Computed values

VIrRh4 (Cmmm) by hybrid DFT (HSE06) => cell volume V 160.8 Å³, number of formula units Z 2
Cd3Zn2S3Se2 (R3m) by PET-OMat-S (machine-learned potential) => cell volume V (hexagonal axes) 753.6 Å³, number of formula units Z 3
CaCr6Sn (P21/m) by DFT (r2SCAN) => cell volume V 841.9 Å³, number of atoms in the cell 48
Hf3Pt2PdAl3 (P-62m) by optB88-vdW => cell volume V 157.9 Å³, number of formula units Z 1
SiC (silicon carbide) (P63/mmc) by PBE+D3(BJ) => cell volume V 63.42 Å³, number of atoms in the cell 4
AlGaTeSe4 (I-4) by PET-OMAD-S (machine-learned potential) => cell volume V 351.0 Å³, number of atoms in the cell 14
LaPtGa5 (P4/mmm) by PET-OMat-S (machine-learned potential) => cell volume V (Z = 1) 142.1 Å³
Hf3TiNb2N6 (C2/m) by PET-OMAD-S (machine-learned potential) => cell volume V (24 atoms) 258.5 Å³, volume per atom 10.77 Å³
rock-salt cerium nitride by vdW-DF2 => cell volume V 142.6 Å³, number of atoms in the cell 8
SrCaY4O8 (F-43m) by DFT (r2SCAN) => cell volume V (56 atoms) 912.9 Å³
ZnCdHg3STe4 (Cm) by DFT-LDA => cell volume V 616.5 Å³, number of formula units Z 2
HgZn3S4 (P-4m2) by DFT (PBEsol) => cell volume V 164.8 Å³, number of atoms in the cell 8, volume per atom 20.60 Å³
Pt4Ge5 (Pnma) by DFT (r2SCAN) => cell volume V 618.5 Å³, number of formula units Z 4, volume per atom 17.18 Å³
scheelite lanthanum niobate by DFT (r2SCAN) => cell volume V (24 atoms) 339.6 Å³
TiV5 (Cmmm) by rev-vdW-DF2 => cell volume V 164.9 Å³, number of formula units Z 2
MgPd5Hg2 (I4/mmm) by hybrid DFT (HSE06) => cell volume V 262.7 Å³, number of formula units Z 2